{"compound": "cubic perovskite CsCaBr3", "space_group": "Pm-3m", "method": "PBE", "net magnetic moment [μB per formula unit]": 0.00}
{"compound": "AuBaSi", "space_group": "Immm, no. 71", "method": "r2SCAN", "net magnetic moment [μB/formula unit]": 0.00}
{"compound": "B3 BeSe", "method": "HSE06+D3", "net magnetic moment [μB per formula unit]": 0.00}
{"compound": "RhS3Sc", "space_group": "C2/m, no. 12", "method": "r2SCAN", "total spin moment [μB/formula unit]": 0.00}
{"compound": "BLi3O3", "space_group": "R3m, no. 160", "method": "PBE", "total magnetic moment [μB/formula unit]": 0.00}
{"compound": "Be3Cu29Ge4", "space_group": "Cm, no. 8", "method": "r2SCAN", "total magnetic moment [μB/formula unit]": 0.00}
{"compound": "marcasite-type CuSe2", "method": "PBE", "total spin moment [μB per formula unit]": 0.00}
{"compound": "FeIr3", "space_group": "P6_3/mmc, no. 194", "method": "r2SCAN", "remark": "not the ground state", "total spin moment [μB per formula unit]": 3.34}